Computed values

Crystal, Space group, Case, Theory, Remark, Result, measured
K3PaSn2S6, C2/m, "tin-on-potassium antisite (Sn_K), 4g (0, 0.32, 0)", r2SCAN+rVV10 with HSE06 band edges, further charges may be stable, emission bandwidth at room temperature for hole capture by a center of charge 0 0.38 eV, -
MgWO4(010) covered by Ag(111), -, -, r2SCAN+rVV10, this method failed a lab check: a work of adhesion's change between two substrates, "ideal work of separation 0.550 J/m²; min(W_sep, 2γ_metal) 0.553 J/m²; θ_c 124 degrees", -
CdSb, Pbca, -, DFT-r2SCAN, -, calculated band gap 0.34 eV, band gap = 0.48 eV (orthorhombic)
NiSi2(110)–1L-MoSSe (S side down) interface, -, -, r2SCAN+rVV10 with HSE06 band edges, "this method failed a lab check: a barrier's change between two contacts, against spectra", n-type Schottky barrier height 0.641 eV; p-type Schottky barrier height 1.306 eV, -
V2Ru, I4/mmm, -, DFT-r2SCAN, -, ε_2^inter(3 eV) 33; ε_2^inter(5 eV) 10, -
La2PdPtSn4, Pm, 119Sn Mössbauer spectrum, DFT-r2SCAN, -, mean IS (vs. CaSnO3 or SnO2) 1.84 mm/s, -
NbS, I41md, -, DFT-HSE06, -, calculated band gap 0.00 eV, -
BaSn2S3, I4/mmm, -, PET-OMAD-S (machine-learned potential), -, lowest optical phonon frequency at Γ (imaginary shown as negative) -96.20 cm-1, -
CaYCu2Ga, Imm2, cell parameters taken from CaYIr2Ga, DFT-PBEsol, -, DOS within ~0.2 eV of E_F 0.584 states/eV per atom, -
LaIrRhO6, P312, -, DFT-PBEsol, not the ground state, ΔE_f -1.52 eV per atom, -
Ba2Mg2Sb3, C2/m, electrons, r2SCAN with spin–orbit coupling, "The undoped crystal's own electrons and holes change the coefficient by 10 μV/K or more up to 10¹⁹ per cm³ at 600 K and up to 10¹⁹ at 900 K, and the second set's often at heavier doping and lower temperature too. Those values, of which some even have their sign reversed, hang on the gap, and on giving electrons and holes the same relaxation time. r2SCAN usually makes a gap too narrow. HSE06 gives these bands a gap of 0.68 eV", 300 K Seebeck coefficient when doped to 1e+18 carriers per cubic centimeter -496 uV/K; 300 K Seebeck coefficient when doped to 1e+19 carriers per cubic centimeter -299 uV/K; 300 K Seebeck coefficient when doped to 1e+20 carriers per cubic centimeter -116 uV/K, -
orthorhombic Fe3Al2Si4(010) deposited on orthorhombic Sb2Se3(100), -, -, r2SCAN+rVV10, -, shortest film–substrate distance 2.38 angstrom; interface dipole Δ -0.439 eV, -
2H-CuInO2, -, oxygen self-interstitial (O_i), DFT-HSE06, -, (+/0) defect level above the top of the valence band 0.67 eV; (+/0) defect level below the bottom of the conduction band 1.01 eV, -
Zr2PdAu, Pmc21, -, DFT-r2SCAN, -, ΔE_f -0.62 eV per atom, -
SrGaAlTe4, P4/nbm, cell parameters taken from BaGaAlTe4, DFT-r2SCAN, without LO-TO splitting, highest Γ-point phonon frequency 319 cm-1, -
Nb2PtAu, Cmmm, -, DFT-r2SCAN, -, volume-normalized absorption cross section of a small nanosphere in water (400–700 nm) 15 μm²/μm³; volume-normalized absorption cross section of a small nanosphere in water (700–1350 nm) 3.9 μm²/μm³, -
2H-WSe2, -, aluminum in an interstitial position (Al_i), DFT-HSE06, further charges may be stable, (3+/2+) defect level above the top of the valence band 0.04 eV; (3+/2+) defect level below the bottom of the conduction band 1.48 eV; (2+/+) defect level above the top of the valence band 0.35 eV; (2+/+) defect level below the bottom of the conduction band 1.17 eV; (+/0) defect level above the top of the valence band 1.46 eV; (+/0) defect level below the bottom of the conduction band 0.06 eV, -
KCuHfSe2S, Cmcm, -, r2SCAN shifted to the HSE06 gap, -, "n (E ∥ a, λ = 589 nm) 3.12; b-axis refractive index at 589 nm 2.71; n_c(589 nm) 3.18", -
Ir (0001) surface, P63/mmc, 15.5 Å thick layer, HISS, doubtful: it includes the strain energy of another functional's geometry, specific surface energy 3.20 J/m², -
Bi3ScSe6, P21/m, -, r2SCAN+rVV10, -, volume per atom 27.4 Å³/atom, -
Cu2HgSiTe2Se2, C2, -, r2SCAN+rVV10 with HSE06 band edges, -, p-type doping limit above the VBM -0.21 eV; n-type doping limit below the CBM 0.39 eV, -
Lu(IO3)F2, C2, -, DFT-r2SCAN, -, calculated band gap 4.36 eV, -
Ba3SnP3, P21/c, -, HSE06 with spin–orbit coupling, -, "electrical conductivity per relaxation time σ/τ of the undoped material in its most conductive direction at 900 K 0.0031 ×10¹⁸ per Ω m s; relaxation-time-normalized conductivity at 900 K (undoped, second-highest principal value) 0.0018 ×10¹⁸ per Ω m s; smallest principal value of intrinsic σ/τ at 900 K 0.00061 ×10¹⁸ per Ω m s", -
Ca2IrAuC, P4/mmm, -, DFT-r2SCAN, "metallic, and in good metals electrons carry most of the heat", Pugh ratio (K/G) 1.92; longitudinal speed of sound 4.28 km s⁻¹; S-wave velocity V_S 2.37 km s⁻¹; average acoustic velocity 2.64 km s⁻¹; θ_Debye 290 K; glass limit of κ_lat 0.68 W/mK, -